Calculated properties

LaNb3Ga2B4 [C2/c]; r²SCAN; net moment per formula unit 0.00 μB
SrReO4 [I41/a]; r²SCAN; M_tot 0.00 μB per formula unit
U2GeSi5 [I4/mmm]; GGA-PBEsol; magnetic moment per formula unit 0.00 μB
antiperovskite Ca3GeN; r²SCANh (remark: the magnetic order is undecided); net moment 0.64 μB/formula unit
NiSnF4 [P-1]; r²SCAN+U; magnetic moment per formula unit 0.00 μB
K2BrCl8 [P-1]; r²SCAN+rVV10; magnetic moment per formula unit 0.00 μB
TiMnCo4 [F-43m]; LDA; total spin moment 6.82 μB per formula unit
Y2CrB6 [Pbam]; r²SCAN; net moment per formula unit 0.00 μB
CaVO2 [R-3m]; r²SCAN+U+rVV10; M_tot 0.00 μB per formula unit
AlSiCN [P3m1]; r²SCAN; total magnetic moment 0.00 μB/formula unit
chalcopyrite Ga2AsP [I-42d]; r²SCAN; total magnetic moment 0.00 μB/formula unit
NaLi2PdPt2 [P4/mmm]; r²SCAN; magnetic moment 0.00 μB per formula unit